1. K3AsS3 (P213): r2SCAN+rVV10 shifted to the HSE06 gap direct absorption edge (α = 10 μm⁻¹) 3.63 eV, direct contribution to the absorption coefficient at 589 nm 0.00 per μm, ideal PCE at 0.5 μm absorber thickness (direct transitions only) 0.9 %
2. δ-K3AlF6: r2SCAN shifted to the HSE06 gap direct absorption edge (α = 10 μm⁻¹) 9.75 eV, direct contribution to the absorption coefficient at 589 nm 0.00 per μm, ideal PCE at 0.5 μm absorber thickness (direct transitions only) 0.0 %
3. RbSm3F10 (Fm-3m): r2SCAN shifted to the HSE06 gap direct absorption edge (α = 10 μm⁻¹) 9.51 eV, direct contribution to the absorption coefficient at 589 nm 0.00 per μm, ideal PCE at 0.5 μm absorber thickness (direct transitions only) 0.0 %
4. K4LaNp3O12 (Im-3m): r2SCAN shifted to the HSE06 gap direct absorption edge (α = 10 μm⁻¹) 3.10 eV, direct contribution to the absorption coefficient at 589 nm 0.00 per μm, ideal PCE at 0.5 μm absorber thickness (direct transitions only) 5.5 %
5. NaAt (Fm-3m): r2SCAN+rVV10 shifted to the HSE06 gap direct absorption edge (α = 10 μm⁻¹) 4.44 eV, direct contribution to the absorption coefficient at 589 nm 0.00 per μm, ideal PCE at 0.5 μm absorber thickness (direct transitions only) 1.5 %
6. Li4Ag3SrF12 (Im-3): r2SCAN shifted to the HSE06 gap direct absorption edge (α = 10 μm⁻¹) 5.05 eV, direct contribution to the absorption coefficient at 589 nm 0.00 per μm, ideal PCE at 0.5 μm absorber thickness (direct transitions only) 0.5 %
7. Rb4LiNp3O12 (Im-3m): r2SCAN shifted to the HSE06 gap direct absorption edge (α = 10 μm⁻¹) 4.43 eV, direct contribution to the absorption coefficient at 589 nm 0.00 per μm, ideal PCE at 0.5 μm absorber thickness (direct transitions only) 0.2 %
8. Cs2LiYAt6 (Fm-3m): r2SCAN shifted to the HSE06 gap with spin–orbit coupling direct absorption edge (α = 10 μm⁻¹) 3.17 eV, direct contribution to the absorption coefficient at 589 nm 0.00 per μm, ideal PCE at 0.5 μm absorber thickness (direct transitions only) 5.2 %
9. Li4RuIrO6 (C2): r2SCAN shifted to the HSE06 gap direct absorption edge (α = 10 μm⁻¹) 1.14 eV, ideal PCE at 0.5 μm absorber thickness (direct transitions only) 28.7 %
10. Sr2RuH6 (Fm-3m): r2SCAN shifted to the HSE06 gap direct absorption edge (α = 10 μm⁻¹) 5.21 eV, direct contribution to the absorption coefficient at 589 nm 0.00 per μm, ideal PCE at 0.5 μm absorber thickness (direct transitions only) 0.0 %
11. gallogermanate bromide sodalite (Na4Ga3Ge3O12Br): r2SCAN shifted to the HSE06 gap direct absorption edge (α = 10 μm⁻¹) 5.77 eV, direct contribution to the absorption coefficient at 589 nm 0.00 per μm, ideal PCE at 0.5 μm absorber thickness (direct transitions only) 0.0 %
12. Fr2KTbI6 (Fm-3m): r2SCAN+rVV10 shifted to the HSE06 gap direct absorption edge (α = 10 μm⁻¹) 4.66 eV, direct contribution to the absorption coefficient at 589 nm 0.00 per μm, ideal PCE at 0.5 μm absorber thickness (direct transitions only) 0.0 %
13. double perovskite Cs2NaYbCl6: r2SCAN+rVV10 shifted to the HSE06 gap direct absorption edge (α = 10 μm⁻¹) 4.22 eV, direct contribution to the absorption coefficient at 589 nm 0.00 per μm, ideal PCE at 0.5 μm absorber thickness (direct transitions only) 0.5 %